DFT results

Crystal  Space group  Theory  Result
MgCdSe2  No. 115  HSE  volume of the conventional unit cell 110.6 Å³; number of formula units Z 1
Cr2SbTe  No. 187  r2SCAN+rVV10  unit cell volume 88.19 Å³; number of formula units Z 1; volume per atom 22.05 Å³
sillenite Bi12TiO20  -  AM05  unit cell volume (66 atoms) 1062 Å³
Nd3Pd3Bi4  P-4m2  r²SCAN  conventional cell volume 530.8 Å³; number of formula units Z 2
Ti2CdC  P63/mmc  r²SCAN  volume of the conventional unit cell (Z = 2) 119.3 Å³
GaAlN2  No. 8  HISS  unit-cell volume 171.0 Å³; number of formula units Z 4; volume per atom 10.69 Å³
IrNiSi  No. 129  r²SCAN  unit cell volume (6 atoms) 73.74 Å³
Pd2Cu2Zn3Sn  R-3m  GGA-PBEsol  volume of the conventional unit cell (hexagonal axes) 340.6 Å³; number of atoms in the cell 24
Ti2MoGa  No. 225  r2SCANh  unit cell volume (Z = 4) 247.8 Å³; volume per atom 15.49 Å³
Ga3SbAs2  No. 156  PET-OMat-S (machine-learned potential)  conventional cell volume (6 atoms) 155.3 Å³
ScAl5N5  No. 156  r²SCAN  unit cell volume 499.0 Å³; number of atoms in the cell 44
Hf3Au4Sn4  No. 121  r²SCAN  volume of the conventional unit cell 527.6 Å³; number of formula units Z 2; volume per atom 23.98 Å³
PrPt  Pnma  PBE0  unit cell volume (8 atoms) 197.4 Å³
M'-LuTaO4  -  GGA-PBEsol  volume of the conventional unit cell 141.6 Å³; number of atoms in the cell 12; volume per atom 11.80 Å³
Sc2O3  R-3c  r²SCAN  unit cell volume (hexagonal axes, 30 atoms) 350.3 Å³; volume per atom 11.68 Å³
Mo5Si3  No. 193  r²SCAN  volume of the conventional unit cell (Z = 2) 230.4 Å³
Nb2GaC  No. 160  r²SCAN  volume of the unit cell (hexagonal axes) 172.9 Å³; number of atoms in the cell 12; volume per atom 14.41 Å³
Ca3Y2Sb4  No. 14  r²SCAN  conventional cell volume 1082 Å³; number of formula units Z 4
Zr2CoP  P21/m  GGA-PBE  cell volume V 133.5 Å³; number of atoms in the cell 8
zircon-type YVO4  -  rVV10  volume of the conventional unit cell 327.6 Å³; number of atoms in the cell 24
Lu3O3(BO3)  No. 2  GGA-PBE  cell volume (Z = 2) 263.2 Å³
Ti4Au4AlTl3  No. 215  HSE  volume of the conventional unit cell (Z = 1) 245.5 Å³
RuNiAl2  No. 65  LDA  conventional cell volume (16 atoms) 195.8 Å³
LiICl2  P63/mmc  LDA  unit cell volume 199.8 Å³; number of formula units Z 2
cubic perovskite AgZnF3  -  PET-MAD-S 1.6 (machine-learned potential)  unit cell volume (Z = 1) 63.18 Å³; volume per atom 12.64 Å³
Tl2FBr  No. 166  HSE  unit cell volume (hexagonal axes) 351.1 Å³; number of formula units Z 3
HfZr3Pb8  Cm  PET-OMAD-S (machine-learned potential)  unit cell volume 591.5 Å³; number of formula units Z 2; volume per atom 24.65 Å³
Bi8S3  No. 166  r2SCAN+D4  cell volume V (hexagonal axes, 33 atoms) 1028 Å³
AgSn2As3  Cc  r2SCAN+rVV10  unit cell volume (24 atoms) 656.6 Å³
Ba2ZrTiO6  Pmm2  PBEsol+U  unit cell volume 138.3 Å³; number of atoms in the cell 10
La3PtGa10  Pmmm  r²SCAN  cell volume (Z = 1) 294.1 Å³
ScGaGe  Cmcm  HSE  cell volume (Z = 4) 218.0 Å³